[r2SCAN+rVV10] C8H9NO3 [P2_1, No. 4]: density of states effective mass for electrons = 3.0 m_0, effective conduction band density of states (300 K) = 1.3e+20 cm^-3, E_CB2 − E_CB1 = 0.12 eV, hole effective mass m_h* = 2.7 m_0, hole density-of-states effective mass = 3.2 m_0, valence-band effective DOS at 300 K = 1.4e+20 cm^-3
[DFT-r2SCAN] Bi3O3(AsO4) [R3m, No. 160]: density of states effective mass for electrons = 3.1 m_0, effective conduction band density of states (300 K) = 1.4e+20 cm^-3, E_CB2 − E_CB1 = 1.15 eV, hole effective mass m_h* = 2.1 m_0, hole density-of-states effective mass = 7.6 m_0, valence-band effective DOS at 300 K = 5.3e+20 cm^-3
[r2SCAN+U] MgNb2V2O8 [C2]: density of states effective mass for electrons = 11 m_0, effective conduction band density of states (300 K) = 9.2e+20 cm^-3, energy of the next same-spin conduction band above the lowest conduction band = 0.02 eV, hole effective mass m_h* = 10 m_0, hole density-of-states effective mass = 15 m_0, valence-band effective DOS at 300 K = 1.4e+21 cm^-3
[r2SCAN+rVV10] C7H4FO5PZn2 [P2_1/c, No. 14]: density of states effective mass for electrons = 13 m_0, effective conduction band density of states (300 K) = 1.1e+21 cm^-3, E_CB2 − E_CB1 = 0.00 eV, hole effective mass m_h* = 5.3 m_0, hole density-of-states effective mass = 6.5 m_0, valence-band effective DOS at 300 K = 4.1e+20 cm^-3
[DFT-r2SCAN] Cu11Mg4O15 [Pm]: density of states effective mass for electrons = 6.4 m_0, effective conduction band density of states (300 K) = 4e+20 cm^-3, energy of the next same-spin conduction band above the lowest conduction band = 0.01 eV, hole effective mass m_h* = 3.1 m_0, hole density-of-states effective mass = 4.9 m_0, valence-band effective DOS at 300 K = 2.8e+20 cm^-3
[r2SCAN+U] KCr3O8 [C2/m, No. 12]: density of states effective mass for electrons = 5.5 m_0, effective conduction band density of states (300 K) = 3.2e+20 cm^-3, energy of the next same-spin conduction band above the lowest conduction band = 0.05 eV, hole effective mass m_h* = 14 m_0, hole density-of-states effective mass = 11 m_0, valence-band effective DOS at 300 K = 9.7e+20 cm^-3
[r2SCAN+rVV10] MgHg4Te5 [I-4m2]: density of states effective mass for electrons = 0.020 m_0, effective conduction band density of states (300 K) = 7.2e+16 cm^-3, E_CB2 − E_CB1 = 1.72 eV, hole effective mass m_h* = 0.55 m_0, hole density-of-states effective mass = 1.1 m_0, valence-band effective DOS at 300 K = 2.9e+19 cm^-3
[r2SCAN+U] MnCr2F8 [I-42m, No. 121]: density of states effective mass for electrons = 4.4 m_0, effective conduction band density of states (300 K) = 2.3e+20 cm^-3, energy of the next same-spin conduction band above the lowest conduction band = 0.32 eV, separation between E_c↑ and E_c↓ = 1.28 eV, hole effective mass m_h* = 7.8 m_0, hole density-of-states effective mass = 9.5 m_0
[r2SCAN+U+rVV10] CsRbFeCl4 [P-1, No. 2]: density of states effective mass for electrons = 24 m_0, effective conduction band density of states (300 K) = 3e+21 cm^-3, energy of the next same-spin conduction band above the lowest conduction band = 0.00 eV, hole effective mass m_h* = 28 m_0, hole density-of-states effective mass = 11 m_0, valence-band effective DOS at 300 K = 8.9e+20 cm^-3
[r2SCAN+rVV10] RbCdInBr6 [P312, No. 149]: density of states effective mass for electrons = 0.58 m_0, effective conduction band density of states (300 K) = 1.1e+19 cm^-3, E_CB2 − E_CB1 = 1.14 eV, hole effective mass m_h* = 5.2 m_0, hole density-of-states effective mass = 18 m_0, valence-band effective DOS at 300 K = 1.9e+21 cm^-3
[r2SCAN+rVV10] C18H14Cl2CoN2 [P2/c, No. 13]: density of states effective mass for electrons = 13 m_0, effective conduction band density of states (300 K) = 1.1e+21 cm^-3, energy of the next same-spin conduction band above the lowest conduction band = 0.00 eV, hole density-of-states effective mass = 18 m_0, valence-band effective DOS at 300 K = 1.9e+21 cm^-3, energy offset ΔE to the next same-spin valence band = 0.00 eV
[DFT-r2SCAN] Na3LaP2 [P-3m1, No. 164]: density of states effective mass for electrons = 3.0 m_0, effective conduction band density of states (300 K) = 1.3e+20 cm^-3, E_CB2 − E_CB1 = 0.87 eV, hole effective mass m_h* = 0.85 m_0, hole density-of-states effective mass = 3.0 m_0, valence-band effective DOS at 300 K = 1.3e+20 cm^-3